DFT results

H2Zn2O3 in P-3m1; r2SCAN+rVV10; unit cell volume: 59.74 Å³; number of formula units Z: 1
Cu2(AsO4)Cl in P21/m; r2SCAN+U; unit cell volume: 224.0 Å³; number of formula units Z: 2
SrO in P63/mmc; DFT (r2SCAN); unit cell volume: 547.2 Å³; number of formula units Z: 16; volume per atom: 17.10 Å³
yttrium monosilicide in Fm-3m; DFT-PBE; unit cell volume (8 atoms): 196.6 Å³
cinnabar-type mercury monoxide; r2SCAN+D3(BJ); unit cell volume: 97.33 Å³; number of atoms in the cell: 6; volume per atom: 16.22 Å³
CsRbGa2O4 in I-4; DFT (r2SCAN); unit cell volume (16 atoms): 273.0 Å³
Sb2STe2 in P2/m; r2SCAN+D4; unit cell volume: 302.5 Å³; number of formula units Z: 2
Sb4Se3 in R-3m; r2SCAN+D4; unit cell volume (hexagonal axes): 1205 Å³; number of atoms in the cell: 42; volume per atom: 28.70 Å³
1T-hafnium(IV) selenide; PET-OMAD-S+D3(BJ) (machine-learned potential); unit cell volume: 67.57 Å³; number of atoms in the cell: 3
zirconium pentatelluride in Cmcm; PBE+D3(BJ); unit cell volume: 773.1 Å³; number of formula units Z: 4
MnCo3C in Pm-3m; DFT (r2SCAN); unit cell volume: 52.70 Å³; number of atoms in the cell: 5; volume per atom: 10.54 Å³
Au7Ni in I4/mmm; hybrid DFT (HSE06); unit cell volume (16 atoms): 267.4 Å³
Ni2BiSbO8 in Imm2; DFT (r2SCAN); unit cell volume (Z = 2): 265.5 Å³
Sc3Ag2Al in P-3m1; DFT (LDA); unit cell volume: 111.1 Å³; number of formula units Z: 1
Pb4CdS3Se2 in I4mm; DFT (r2SCAN); unit cell volume: 533.5 Å³; number of atoms in the cell: 20; volume per atom: 26.67 Å³
platinum ditelluride in C2/m; optB88-vdW; unit cell volume: 162.1 Å³; number of formula units Z: 2
CsRbTe in P4/nmm; DFT-PBE; unit cell volume: 313.0 Å³; number of atoms in the cell: 6
VCo in Pm-3m; DFT (LDA); unit cell volume (2 atoms): 22.53 Å³; volume per atom: 11.27 Å³
TaNbCN in R3m; PET-OMat-S (machine-learned potential); unit cell volume (hexagonal axes, Z = 3): 134.8 Å³; volume per atom: 11.23 Å³
Y3SiN2 in P63/mmc; DFT (LDA); unit cell volume: 199.9 Å³; number of formula units Z: 2
NbRu2Co in P4/mmm; DFT-PBEsol; unit cell volume: 53.64 Å³; number of atoms in the cell: 4
SrY4Rh5 in P4/mmm; DFT-PBEsol; unit cell volume (10 atoms): 199.6 Å³
SnPb3 in P3m1; LAK; unit cell volume (4 atoms): 176.7 Å³
ditin trisulfide in R-3; r2SCAN+rVV10; unit cell volume (hexagonal axes, 30 atoms): 750.3 Å³; volume per atom: 25.01 Å³